1. Ca2YCu2Al7 (R-3m): r2SCAN per-atom electron population of the occupied Y(4d) states 2.1, mean energy of the filled yttrium 4d states measured from the Fermi level -2.29 eV, per-atom electron population of the occupied Cu(3d) states 9.7, mean energy of the filled copper 3d states measured from the Fermi level -3.84 eV, per-atom electron population of the occupied Al(3p) states 2.6, mean energy of the filled aluminum 3p states measured from the Fermi level -3.13 eV
2. Zn4AuPd (C2/m): r2SCAN per-atom electron population of the occupied Pd(4d) states 9.6, mean energy of the filled palladium 4d states measured from the Fermi level -3.35 eV, per-atom electron population of the occupied Au(5d) states 9.8, mean energy of the filled gold 5d states measured from the Fermi level -5.25 eV, per-atom electron population of the occupied Zn(3d) states 10, mean energy of the filled zinc 3d states measured from the Fermi level -7.77 eV
3. Al16Pt9Ca2 (Immm): r2SCAN per-atom electron population of the occupied Pt(5d) states 9.1, mean energy of the filled platinum 5d states measured from the Fermi level -4.42 eV, per-atom electron population of the occupied Al(3p) states 2.2, mean energy of the filled aluminum 3p states measured from the Fermi level -4.11 eV
4. Ba11Ir4O24 (I41/a): r2SCAN per-atom electron population of the occupied Ba(5p) states 5.9, barycentre of the filled part of the Ba 5p band referenced to the valence band edge Ev -11.23 eV, per-atom electron population of the occupied Ir(5d) states 6.0, barycentre of the filled part of the Ir 5d band referenced to the valence band edge Ev -5.27 eV, per-atom electron population of the occupied O(2p) states 5.1, barycentre of the filled part of the O 2p band referenced to the valence band edge Ev -2.52 eV
5. Au5Pd6Ta (Cmmm): r2SCAN per-atom electron population of the occupied Ta(5d) states 3.6, mean energy of the filled tantalum 5d states measured from the Fermi level -3.65 eV, per-atom electron population of the occupied Pd(4d) states 9.3, mean energy of the filled palladium 4d states measured from the Fermi level -2.81 eV, per-atom electron population of the occupied Au(5d) states 9.7, mean energy of the filled gold 5d states measured from the Fermi level -4.38 eV
6. K2Fe(SO4)2·6H2O Tutton salt: r2SCAN+U per-atom electron population of the occupied K(3p) states 6.0, barycentre of the filled part of the K 3p band referenced to the valence band edge Ev -12.98 eV, per-atom electron population of the occupied Fe(3d) states 6.2, barycentre of the filled part of the Fe 3d band referenced to the valence band edge Ev -3.06 eV, per-atom electron population of the occupied H(1s) states 0.4, barycentre of the filled part of the H 1s band referenced to the valence band edge Ev -8.83 eV
7. FeY6Ge2 (P-62m): r2SCAN per-atom electron population of the occupied Ge(4p) states 3.3, mean energy of the filled germanium 4p states measured from the Fermi level -2.02 eV
8. ScPdF6 (P-1): r2SCAN per-atom electron population of the occupied Pd(4d) states 7.8, barycentre of the filled part of the Pd 4d band referenced to the valence band edge Ev -3.00 eV, per-atom electron population of the occupied Sc(3d) states 1.0, barycentre of the filled part of the Sc 3d band referenced to the valence band edge Ev -4.22 eV, per-atom electron population of the occupied F(2p) states 5.6, barycentre of the filled part of the F 2p band referenced to the valence band edge Ev -3.76 eV
9. Mo2C (P-3m1): r2SCAN per-atom electron population of the occupied Mo(4d) states 5.1, mean energy of the filled molybdenum 4d states measured from the Fermi level -3.57 eV, per-atom electron population of the occupied C(2p) states 3.1, mean energy of the filled carbon 2p states measured from the Fermi level -5.90 eV
10. Ga2Ni2Sr (Fddd): r2SCAN per-atom electron population of the occupied Ni(3d) states 8.9, mean energy of the filled nickel 3d states measured from the Fermi level -1.88 eV, per-atom electron population of the occupied Ga(4s) states 1.4, mean energy of the filled gallium 4s states measured from the Fermi level -6.49 eV, per-atom electron population of the occupied Ga(4p) states 2.5, mean energy of the filled gallium 4p states measured from the Fermi level -2.55 eV
11. Sr2MnIr4Ge3 (P-4m2): r2SCAN per-atom electron population of the occupied Mn(3d) states 5.5, mean energy of the filled manganese 3d states measured from the Fermi level -3.01 eV, per-atom electron population of the occupied Ir(5d) states 8.3, mean energy of the filled iridium 5d states measured from the Fermi level -2.87 eV, per-atom electron population of the occupied Ge(4s) states 1.5, mean energy of the filled germanium 4s states measured from the Fermi level -9.47 eV
12. Sn3CaBa (Cmce): r2SCAN per-atom electron population of the occupied Ba(5p) states 6.0, mean energy of the filled barium 5p states measured from the Fermi level -14.32 eV, per-atom electron population of the occupied Sn(5s) states 1.6, mean energy of the filled tin 5s states measured from the Fermi level -7.18 eV, per-atom electron population of the occupied Sn(5p) states 3.2, mean energy of the filled tin 5p states measured from the Fermi level -2.29 eV
13. Bi2ZnTiO6 (Amm2): r2SCAN per-atom electron population of the occupied Ti(3d) states 2.0, barycentre of the filled part of the Ti 3d band referenced to the valence band edge Ev -2.78 eV, per-atom electron population of the occupied O(2p) states 5.0, barycentre of the filled part of the O 2p band referenced to the valence band edge Ev -2.27 eV
14. Nb5Te8 (P312): r2SCAN+rVV10 per-atom electron population of the occupied Nb(4d) states 4.4, mean energy of the filled niobium 4d states measured from the Fermi level -2.35 eV, per-atom electron population of the occupied Te(5s) states 1.7, mean energy of the filled tellurium 5s states measured from the Fermi level -11.65 eV, per-atom electron population of the occupied Te(5p) states 4.2, mean energy of the filled tellurium 5p states measured from the Fermi level -3.35 eV
15. triplite-type Cd2PO4F: r2SCAN per-atom electron population of the occupied Cd(4d) states 9.9, barycentre of the filled part of the Cd 4d band referenced to the valence band edge Ev -6.03 eV, per-atom electron population of the occupied P(3p) states 1.0, barycentre of the filled part of the P 3p band referenced to the valence band edge Ev -4.91 eV, per-atom electron population of the occupied O(2p) states 5.2, barycentre of the filled part of the O 2p band referenced to the valence band edge Ev -2.80 eV
16. Ca3LaIn4 (R-3m): r2SCAN per-atom electron population of the occupied In(5p) states 2.5, mean energy of the filled indium 5p states measured from the Fermi level -1.58 eV